Computed values

| Compound | Space group | System | Theory | Result |
|---|---|---|---|---|
| hexagonal Ge2 H1 K1 | P63mc, #186 | - | DFT-r2SCAN | density 3.52 g/cm³; energy above competing phases 17 meV/atom; cohesive energy 2.90 eV/atom |
| wurtzite ZnTe | P63mc | at 3 GPa | DFT-PBEsol | change in volume -5.156 % |